Task: estimate the DFT-r2SCAN result for Ag4Cd8Pb (I4/mmm, #139).
Answer: net moment 0.00 μB/formula unit

Task: estimate the DFT-r2SCAN result for IrNi5 (Cmmm).
Answer: net moment 4.73 μB/formula unit

Q: What does r²SCAN+rVV10 give for InOOH-type scandium oxyhydroxide?
A: The net moment is 0.00 μB/formula unit.

Q: What does DFT-HSE06 give for sodium thioantimonate (Na3SbS4) (I-42m, #121)?
A: The net moment is 0.00 μB/formula unit.

Task: estimate the DFT-r2SCAN result for Ni4Au (C2/m) (remark: another spin order may be lower).
Answer: net moment 2.96 μB/formula unit

Q: What does DFT-r2SCAN give for Hf2N4NaZr (R3m, #160)?
A: The net moment is 0.00 μB/formula unit.

Task: estimate the BEEF-vdW result for GdHS (P4/nmm, #129) (remark: another spin order may be lower).
Answer: net moment 7.00 μB/formula unit

Q: What does DFT-HSE06 give for Co8NiPd2 (C2/m, #12) (remark: another spin order may be lower)?
A: The net moment is 17.25 μB/formula unit.

Q: What does AM05 give for NaO2V (C2/m, #12)?
A: The net moment is 0.00 μB/formula unit.

Task: estimate the DFT-r2SCAN result for AsRuSe (P21/c, #14).
Answer: net moment 0.00 μB/formula unit

Q: What does r²SCAN+U give for Cl4IMnW (C2, #5)?
A: The net moment is 0.00 μB/formula unit.

Q: What does r²SCAN+rVV10 give for PuRb2Se4Tl (P2/m, #10)?
A: The net moment is 4.66 μB/formula unit.

Q: What does r²SCAN+rVV10 give for BaMgO5Y2 (Immm, #71)?
A: The net moment is 0.00 μB/formula unit.

Q: What does DFT-r2SCAN give for Sr4NiHg (F-43m)?
A: The net moment is 0.55 μB/formula unit.

Q: What does DFT-HSE06 give for zinc oxide (ZnO)?
A: The net moment is 0.00 μB/formula unit.

Q: What does DFT-r2SCAN give for CoNiAl2 (Fm-3m)?
A: The net moment is 1.20 μB/formula unit.

Task: estimate the DFT-r2SCAN result for GeHf2Ni (P21/m, #11).
Answer: net moment 0.00 μB/formula unit

Task: estimate the HSEsol result for Cr2Cu2S5Sr2Te (Pm, #6) (remark: another spin order may be lower).
Answer: net moment 6.0 μB/formula unit

Task: estimate the DFT-r2SCAN result for Li2CdSiS4 (P-421m).
Answer: net moment 0.00 μB/formula unit

Q: What does r²SCAN+rVV10 give for K2NbSe2 (R3m)?
A: The net moment is 0.00 μB/formula unit.

Q: What does DFT-r2SCAN give for Ti2Pt3Ag (Pmmm) (remark: the magnetic order is undecided)?
A: The net moment is 0.67 μB/formula unit.

Q: What does DFT-PBEsol give for Na2MnSnS4 (I-4)?
A: The net moment is 0.00 μB/formula unit.

Q: What does DFT-r2SCAN give for rubidium tetrafluoroaluminate (RbAlF4) (P4/mbm, #127)?
A: The net moment is 0.00 μB/formula unit.

Q: What does r²SCAN+U give for CF2Mg2O3 (C2/c, #15)?
A: The net moment is 0.00 μB/formula unit.

Task: estimate the rev-vdW-DF2 result for K2NaI2 (P4/nmm).
Answer: net moment 0.00 μB/formula unit

Task: estimate the DFT-r2SCAN result for CaNi5 (P6/mmm, #191).
Answer: net moment 2.6 μB/formula unit

Q: What does DFT-r2SCAN give for CsNaO3Ti (Cmcm, #63)?
A: The net moment is 0.00 μB/formula unit.

Task: estimate the DFT (LDA) result for Cu3Fe (I4/mmm, #139) (remark: another spin order may be lower).
Answer: net moment 2.70 μB/formula unit

Q: What does r²SCANh give for As2Os3S4 (P21/c, #14)?
A: The net moment is 0.00 μB/formula unit.

Q: What does DFT-r2SCAN give for C3PbSc6Tl2Y3 (P-3m1, #164)?
A: The net moment is 0.00 μB/formula unit.

Task: estimate the DFT-r2SCAN result for In2SeTe (P-6m2, #187).
Answer: net moment 0.00 μB/formula unit

Q: What does HSE06+D3 give for BiRbS2 (R-3m, #166)?
A: The net moment is 0.00 μB/formula unit.